DFT results

When monoclinic FeRhF5 [C2/c] is calculated with PBE+U, the total spin moment is 0.00 μB per formula unit.
When trigonal K3NaNi4Si4O14 [P312] is calculated with r²SCAN+U, the total spin moment is 0.00 μB per formula unit.
We ran r²SCAN+D4 on monoclinic C2H2NCl2 [C2/m] and found that its magnetic moment per formula unit is 0.00 μB.
We ran r2SCAN meta-GGA on hexagonal Zr2Mo3Co [P63/mmc] and found that its magnetic moment is 0.00 μB per formula unit.
We ran r²SCAN+rVV10 on Fe2SeS2 [Cc] and found that its net moment per formula unit is 0.00 μB.
We ran r2SCAN meta-GGA on triclinic Na9Sr3Ni3MoF24 [P1] (remark: the magnetic order is undecided) and found that its magnetic moment is 9.00 μB per formula unit.
When orthorhombic Sc2TiSnO6 [Ibca] is calculated with r²SCAN+rVV10, the magnetic moment is 0.00 μB per formula unit.
When tetragonal Fe2CoIr [P4/mmm] is calculated with r²SCAN+rVV10, the magnetic moment is 5.06 μB/formula unit.